Q: What does r²SCAN give for half-Heusler MgPdSb (F-43m)?
A: The D_calc is 6.69 g/cm^3, the decomposition energy (negative if stable) is -50 meV per atom and the density of states at the Fermi energy is 0.41 per eV per atom.

Q: What does r2SCAN+rVV10 give for K3As (P63cm)?
A: The D_calc is 2.20 g/cm^3 and the cohesive energy is 1.93 eV per atom.
When K3As (hexagonal, P63/mmc) is measured, the density is 2.14 g/cm³ (calculated from crystal structure).

Q: What does r²SCAN give for NiK2H5 (P4/mmm, tetragonal)?
A: The D_calc is 2.06 g/cm^3, the decomposition energy (negative if stable) is 19 meV per atom and the cohesive energy is 2.51 eV per atom.

Task: estimate the r²SCAN result for TaHoC2 (R-3m, rhombohedral).
Answer: D_calc 11.83 g/cm^3, decomposition energy (negative if stable) -57 meV per atom and density of states at the Fermi energy 0.14 per eV per atom

Q: What does r2SCAN+rVV10 give for NaTiCO7P (P21, monoclinic)?
A: The D_calc is 2.61 g/cm^3, the decomposition energy (negative if stable) is 53 meV per atom and the cohesive energy is 5.78 eV per atom.

Task: estimate the r2SCAN+rVV10 result for LiInSeS (F-43m).
Answer: D_calc 4.87 g/cm^3, decomposition energy (negative if stable) 29 meV per atom and cohesive energy 3.56 eV per atom

Task: estimate the r²SCAN result for SnLa3N2 (I4/mmm, tetragonal).
Answer: D_calc 6.333 g/cm^3, average nearest-neighbor distance ⟨dNN⟩ 2.628 angstrom, cell length a 4.891 angstrom, c 12.35 angstrom and average of the 5 shortest interatomic distances from the N site 2.512 angstrom

Task: estimate the r²SCAN result for Sn3Au3PdIn2 (P3m1, trigonal).
Answer: D_calc 10.19 g/cm^3, average nearest-neighbor distance ⟨dNN⟩ 2.760 angstrom, cell length a 4.595 angstrom, c 11.44 angstrom and average of the 10 shortest interatomic distances from the Pd site 3.009 angstrom

Task: estimate the r²SCAN result for ErMn2Si2 (I4/mmm).
Answer: D_calc 7.14 g/cm^3, decomposition energy (negative if stable) -56 meV per atom and density of states at the Fermi energy 0.37 per eV per atom

Q: What does r²SCAN give for MnNiPtAl (F-43m) (remark: elastically unstable)?
A: The D_calc is 10.4 g/cm^3.

Task: estimate the r²SCAN result for ScInO (R-3m).
Answer: D_calc 5.52 g/cm^3

Q: What does r²SCAN give for GaFeRh2 (Fm-3m, cubic)?
A: The D_calc is 10.3 g/cm^3.